With PBEsol, we obtain for Na₂AgAs [Cmcm, No. 63] a unit-cell volume of 358.8 Å³ and a number of formula units Z of 4. With r2SCAN, we obtain for Ba₂Pd₆Si [R3̄m, No. 166] a unit-cell volume (hexagonal axes, 27 atoms) of 532.7 Å³ and a volume per atom of 19.73 Å³. Calculations on CaPdCoP₂ [I4̄m2, No. 119] with PBE yield a unit-cell volume of 155.9 Å³ and a number of formula units Z of 2. Calculations on LiCd₂AlSe₄ [I4̄, No. 82] with r2SCAN yield a unit-cell volume of 411.2 Å³, a number of formula units Z of 2 and a volume per atom of 25.70 Å³. With r2SCAN, we obtain for Ag₄TiGe₃Te₈ [R3̄m, No. 166] a unit-cell volume (hexagonal axes, Z = 3) of 1217 Å³ and a volume per atom of 25.36 Å³. Calculations on Pt₂Bi₂Te [P2₁/m, No. 11] with r²SCAN+rVV10 yield a unit-cell volume of 252.7 Å³ and a number of atoms in the cell of 10. Calculations on Ba₂Fe₄AsP₃ [Amm2, No. 38] with r2SCAN yield a unit-cell volume of 397.6 Å³ and a number of formula units Z of 2. With r2SCAN, we obtain for Rb3K3BaHfNb6O21 [P1] a unit-cell volume of 471.8 Å³ and a number of formula units Z of 1.